Calculated properties

Formula & Space group & System & Functional & Lattice contribution to the thermal conductivity along a within one grain of size 100 nm [W/m·K] & Phonon thermal conductivity in the b direction inside one 100 nm grain [W/m·K] & Grain-interior phonon thermal conductivity parallel to c at 100 nm grain size [W/m·K] \\
\hline
CdZn$_{4}$O$_{5}$ & I$\bar{4}$m2, no. 119 & T/K = 300 & r2SCAN & 13 & 13 & 4.4 \\
RbLaMo$_{2}$O$_{8}$ & P4/nnc, no. 126 & T/K = 300 & r2SCAN & 1.5 & 1.5 & 1.8 \\
Mg$_{4}$GeSi & P4/mmm, no. 123 & T/K = 300 & r2SCAN & 5.6 & 5.6 & 5.1 \\
MgMnTeO6 & P-31c & at 600 K & r2SCAN+U & 5.8 & 5.8 & 2.5 \\
MgInGaSe$_{4}$ & I$\bar{4}$, no. 82 & T/K = 600 & r2SCAN+rVV10 & 1.6 & 1.6 & 1.8 \\
NaCa$_{3}$RuO$_{6}$ & R$\bar{3}$c, no. 167 & T/K = 600 & r2SCAN & 2.2 & 2.2 & 2.6 \\
Nb$_{2}$Ir$_{2}$InSb & I$\bar{4}$2d, no. 122 & T/K = 600 & r2SCAN & 5.0 & 5.0 & 4.7 \\
CaLuO(BO3) & Pnma & at 600 K & r2SCAN & 1.0 & 2.0 & 1.3 \\
MnCr$_{2}$TeO$_{8}$ & Cmmm, no. 65 & T/K = 600 & r2SCAN+U & 9.8 & 8.0 & 14 \\
mercuric tungstate & C2/c, no. 15 & T/K = 300 & r2SCAN & 3.1 & 1.2 & 2.9 \\
Cs$_{2}$V$_{4}$O$_{9}$ & P4$_{2}$/m, no. 84 & T/K = 600 & r2SCAN+U & 1.2 & 1.2 & 0.49 \\
MnP$_{2}$S$_{6}$ & C2, no. 5 & T/K = 600 & r2SCAN+rVV10 & 4.6 & 4.5 & 1.1 \\
BaRhAsO6 & P312 & at 300 K & r2SCAN & 6.3 & 6.3 & 2.5 \\
Ca$_{2}$Mg$_{2}$As$_{2}$O & I4/mmm, no. 139 & T/K = 600 & r2SCAN & 3.7 & 3.7 & 1.8 \\